DFT results

According to DFT (PBE), FeTi2S3Se [Cm] has a unit cell volume of 224.3 Å³ and a number of atoms in the cell of 14.
At the PET-OMAD-S (machine-learned potential) level, Pt2CdSn [P-6m2] shows a cell volume (4 atoms) of 79.56 Å³.
At the DFT (PBEsol) level, Rb2TaCl6 [Fm-3m] shows a cell volume V (Z = 4) of 984.9 Å³ and a volume per atom of 27.36 Å³.
According to r2SCAN+rVV10, InAlBi2 [I-42d] has a unit cell volume of 554.9 Å³ and a number of formula units Z of 4.
According to DFT (PBE), L12 MnPd3 has a unit cell volume of 60.28 Å³ and a number of formula units Z of 1.
At the SCAN+rVV10 level, CsSrP [P4/nmm] shows a unit-cell volume of 230.1 Å³, a number of formula units Z of 2 and a volume per atom of 38.35 Å³.
At the DFT (PBE) level, ScZn2 [I4_1/amd] shows a cell volume (Z = 8) of 417.0 Å³ and a volume per atom of 17.37 Å³.
According to HISS, YScN2 [C2/m] has a unit cell volume of 310.2 Å³ and a number of formula units Z of 6.
At the DFT (PBEsol) level, Ca4BiTe2Br [Cmme] shows a unit cell volume of 994.9 Å³ and a number of atoms in the cell of 32.
According to r2SCAN+rVV10, NaCuFe2Se4 [I-4] has a cell volume V (16 atoms) of 369.3 Å³.
At the r2SCAN meta-GGA level, La3GaC [Pm-3m] shows a cell volume V of 139.5 Å³ and a number of atoms in the cell of 5.
At the r2SCAN meta-GGA level, PbSn [P4/mmm] shows a unit cell volume (Z = 1) of 61.97 Å³.
According to r2SCAN meta-GGA, Bi3ThO4F5 [P21/m] has a unit cell volume of 397.0 Å³, a number of formula units Z of 2 and a volume per atom of 15.27 Å³.
According to DFT (PBEsol), Mo5Ni [P-6m2] has a volume of the conventional unit cell of 88.35 Å³ and a number of formula units Z of 1.
At the RPBE level, Al6As5P [P31m] shows a unit cell volume (Z = 1) of 284.5 Å³.
At the r2SCAN+rVV10 level, Zr2PtSb4 [P2_1/m] shows a cell volume (28 atoms) of 636.7 Å³.